Simulation summary

PtTiS₂Te₂ [P2/m] by rev-vdW-DF2 -> cell volume (6 atoms) 137.7 Å³, volume per atom 22.95 Å³
Zr2InN [P63/mmc] by PET-OMAD-S (machine-learned potential) -> cell volume 136.3 Å³, number of atoms in the cell 8
Ta2RuNi [P4/mmm] by r2SCAN+rVV10 -> cell volume 59.02 Å³, number of formula units Z 1
PbGe₃Si₈ [P3m1] by r²SCAN -> cell volume (12 atoms) 265.3 Å³, volume per atom 22.10 Å³
W₂SiGe [Cmmm] by rSCAN -> cell volume 118.8 Å³, number of formula units Z 2, volume per atom 14.85 Å³
Cd₂BeSSe₂ [Imm2] by r²SCAN -> cell volume 280.8 Å³, number of formula units Z 2, volume per atom 23.40 Å³
β-CrRbCl₃ [C2/m] by r²SCAN (remark: not the ground state) -> cell volume (20 atoms) 541.1 Å³, volume per atom 27.05 Å³
Pt₅Y₂Si₂ [P4/mmm] by r²SCAN -> cell volume (9 atoms) 154.3 Å³
CuBa₂ [I4/mmm] by rev-vdW-DF2 -> cell volume 238.1 Å³, number of atoms in the cell 6
Co₅Pt₄Fe₂Mn [Pmmm] by GGA-PBEsol -> cell volume (12 atoms) 148.5 Å³
Co₄Fe₅Si₃ [Imm2] by GGA-PBEsol -> cell volume (24 atoms) 255.3 Å³
Hf₅Si₃ [P6₃/mcm] by r²SCAN -> cell volume (16 atoms) 293.4 Å³, volume per atom 18.34 Å³
MoSnSSe3 [Cm] by rev-vdW-DF2 -> cell volume (12 atoms) 278.6 Å³
FeCo [Cmmm] by GGA-PBE -> cell volume 46.11 Å³, number of atoms in the cell 4
ilmenite-type ZnTiO3 [R-3] by BLYP -> cell volume (hexagonal axes, Z = 6) 330.5 Å³
Zn₃S₄ [C2/c] by r²SCAN -> cell volume 566.4 Å³, number of atoms in the cell 28, volume per atom 20.23 Å³
ZnMnLa₂As₂S₂ [P4̄m2] by GGA-PBEsol -> cell volume (8 atoms) 175.8 Å³, volume per atom 21.97 Å³
WSiC₂ [R3m] by GGA-PBE -> cell volume (hexagonal axes, Z = 3) 141.1 Å³
Mg₂Hf₂C [R3̄m] by PET-MAD-S 1.6 (machine-learned potential) -> cell volume (hexagonal axes, Z = 3) 297.8 Å³, volume per atom 19.85 Å³
Ti₂HfMg [P3̄m1] by r²SCAN -> cell volume 157.8 Å³, number of atoms in the cell 8
BeCd₃SeTe₃ [R3m] by GGA-PBEsol -> cell volume (hexagonal axes) 707.5 Å³, number of atoms in the cell 24
NbWAu8 [Cmmm] by HSE -> cell volume (20 atoms) 343.9 Å³, volume per atom 17.20 Å³
IrTaHf₂O₈ [Cmm2] by PET-MAD-S 1.6 (machine-learned potential) -> cell volume 286.7 Å³, number of atoms in the cell 24
Zn₁₅Co₈Ta₆ [Fm3̄m] by GGA-PBE -> cell volume (116 atoms) 1660 Å³
AgSrAs [P6₃/mmc] by r2SCAN+rVV10 -> cell volume 146.7 Å³, number of atoms in the cell 6
CuLa₂Ge [Fm3̄m] by GGA-PBEsol -> cell volume (16 atoms) 388.4 Å³, volume per atom 24.27 Å³
Li6CoPb2 [P-62m] by GGA-PBEsol -> cell volume 161.8 Å³, number of atoms in the cell 9, volume per atom 17.98 Å³
Pt₂SnTaSe₈ [Pm] by optPBE-vdW -> cell volume (12 atoms) 298.3 Å³, volume per atom 24.86 Å³
Li2TiWO6 [P4/mmm] by r²SCAN -> cell volume (10 atoms) 113.4 Å³
tungsten(VI) oxide [R3̄c] by SevenNet-l3i5 (machine-learned potential) -> cell volume (hexagonal axes) 342.3 Å³, number of formula units Z 6
ScNi2Sb [Fm-3m] by GGA-PBEsol -> cell volume (16 atoms) 235.0 Å³
Co₅Ca₃O₁₀ [Cm] by r2SCAN+U -> cell volume 382.0 Å³, number of atoms in the cell 36